At the PET-OMat-S (machine-learned potential) level, MnRe3Ga4Si4 in I4mm shows a unit cell volume of 327.8 Å³ and a number of formula units Z of 2.
According to r²SCAN, Pd14AuSb in Amm2 has a volume of the conventional unit cell of 493.8 Å³ and a number of atoms in the cell of 32.
At the MACE-MPA-0 (machine-learned potential) level, Sr2WO5 in C2/c shows a cell volume V (Z = 4) of 488.6 Å³.
At the GGA-PBEsol level, lithium aluminum selenide in I-42d shows a unit-cell volume of 366.4 Å³ and a number of formula units Z of 4.
At the HSE12s level, niobium gallium carbide in R-3m shows a unit cell volume (hexagonal axes, 12 atoms) of 173.2 Å³ and a volume per atom of 14.43 Å³.
According to r²SCAN, PdAuBe in P4mm has a cell volume of 159.5 Å³ and a number of formula units Z of 4.
At the r²SCAN+rVV10 level, CuAlSiTe4 in I-4 shows a conventional cell volume of 407.1 Å³ and a number of atoms in the cell of 14.
At the PET-OMAD-S (machine-learned potential) level, Mg2SnS3 in P-3m1 shows a unit-cell volume (Z = 1) of 117.2 Å³.